First-principles data

## NaAuO$_2$(100) surface (space group Cmcm), film thickness 3.6 Å
HSE results
surface electron affinity χ: 2.37 eV

## RbCrV2O7 (space group P2/c), (11-2) surface, ending in half a plane of O over half a plane of O and O, from the bulk band edges
r2SCAN+U results
surface electron affinity χ: 4.72 eV